MnPb₄ in Fmmm, orthorhombic
functional: MACE-MPA-0 (machine-learned potential)
remark: not the ground state
VRH shear modulus G: 9.17 GPa
Hill Young's modulus EH: 25.08 GPa
maximum zone-centre phonon frequency ω_max of the modelled cell: 134.3 1/cm
Poisson's ratio (Voigt–Reuss–Hill average): 0.368
longitudinal wave velocity of the polycrystalline aggregate: 2.140 km/s
aggregate shear-wave velocity VS: 0.979 km/s

TiMo₆Se₈ in R3̄, rhombohedral
functional: DFT (r2SCAN)
magnetic moment: 0.00 μB per atom

Gd₇Pt₃ in P6₃mc, hexagonal
functional: DFT (r2SCAN)
magnetic moment: 5.48 μB per atom

BaSrPtZn in R3m, rhombohedral
functional: Eliashberg theory (on r²SCAN's linear response, with PBEsol's spin-orbit correction)
γ (r2SCAN, with SOC correction if any): 6.09 mJ/(mol K²)
anisotropic Migdal–Eliashberg critical temperature Tc (r²SCAN, SOC-corrected where applicable): 0.0 K
r2SCAN electron-phonon coupling constant λ including any spin-orbit correction: 0.22
Tc from the isotropic Eliashberg equations using r2SCAN with any SOC correction applied: 0.0 K
λ × mean-squared phonon energy: 23.2 meV²
logarithmic moment ω_log of the Eliashberg spectral function at the r2SCAN level, after any spin-orbit correction: 7.8 meV

PdCu₄Au₃ in Pmma, orthorhombic
functional: DFT (r2SCAN)
principal EFG component Vzz at the Pd site: 1.91 ×10²¹ V/m²
unsigned quadrupole coupling constant (QCC) of Pd: 30.5 MHz
highest Pd NQR frequency: 8.98 MHz

SrBaNH in R3m, rhombohedral
functional: hybrid DFT (HSE06)
calculated E_gap: 2.64 eV

amorphous Al50Si50 oxynitride with 35% N
functional: r²SCAN+rVV10
remark: a learned potential made the glass
site-averaged Al Born charge: 2.77 e
site-averaged N Born charge: -2.20 e
site-averaged O Born charge: -1.88 e
site-averaged Si Born charge: 3.17 e

AuAlS₂ in R3̄m, rhombohedral
functional: r²SCAN shifted to the HSE06 gap
long-wavelength refractive index: 2.62
ε∞: 6.86
refractive index at 589 nm: 2.79
optical birefringence (λ → ∞): 0.287
double refraction for 589 nm light: 0.272
photon energy at which the direct absorption coefficient reaches 1 μm⁻¹: 3.04 eV